Simulation summary

- Li2GeO3 (Cmc21): HSE06 cell volume (Z = 4) 255.1 Å³, volume per atom 10.63 Å³
- BaSc2O4 (Pnma): r2SCAN cell volume (Z = 4) 374.6 Å³, volume per atom 13.38 Å³
- Ni₆PtCo₂ (C2/m): PET-OMat-S (machine-learned potential) cell volume (18 atoms) 205.2 Å³
- TiSe₂O₆ (P2₁/c): PBE cell volume (Z = 2) 272.2 Å³
- BeTe (P4₂/mnm): PBEsol cell volume 185.1 Å³, number of formula units Z 4, volume per atom 23.14 Å³
- Zr₂BiLiS₆ (Pmm2): PBEsol cell volume (10 atoms) 253.7 Å³
- ZnCuP₂O₇ (C2): SevenNet-l3i5 (machine-learned potential) cell volume (22 atoms) 249.2 Å³, volume per atom 11.33 Å³
- MoTaN₂ (Pmm2): r2SCAN+SOC cell volume (Z = 1) 41.72 Å³, volume per atom 10.43 Å³